{"formula": "D022 MoNi3", "xc": "EAM (force field)", "conventional cell volume (Z = 2) [Å³]": 94.94, "volume per atom [Å³]": 11.87}
{"formula": "BaSrHgAs2", "sg": "P3m1", "xc": "GGA-PBEsol", "unit cell volume (5 atoms) [Å³]": 149.9, "volume per atom [Å³]": 29.97}
{"formula": "CsRbO", "sg": "C2/m", "xc": "r2SCAN+rVV10", "cell volume V (Z = 4) [Å³]": 357.0}
{"formula": "HfAs", "sg": "R3m", "xc": "MACE-MPA-0 (machine-learned potential)", "unit cell volume (hexagonal axes) [Å³]": 238.1, "number of formula units Z": 6, "volume per atom [Å³]": 19.84}
{"formula": "Ba2SrNBi", "sg": "P4/mmm", "xc": "SevenNet-0 (machine-learned potential)", "unit cell volume [Å³]": 167.8, "number of formula units Z": 1, "volume per atom [Å³]": 33.56}
{"formula": "Sr2ZrSnO6", "sg": "Pmm2", "xc": "GGA-PBEsol", "volume of the unit cell (10 atoms) [Å³]": 137.6}
{"formula": "Sr4Sn3Si", "sg": "Pmm2", "xc": "r²SCAN", "conventional cell volume [Å³]": 265.3, "number of formula units Z": 1}
{"formula": "Ca7FeTe8", "sg": "P3m1", "xc": "r²SCAN", "unit cell volume (Z = 1) [Å³]": 512.3, "volume per atom [Å³]": 32.02}